At the DFT-r2SCAN level, Al5N2P2Sb (I-4m2, #119) (remark: doubtful: a label or description may not fit the structure that was computed) shows a d_avg (Al site to first-shell neighbours) of 2.149 Å.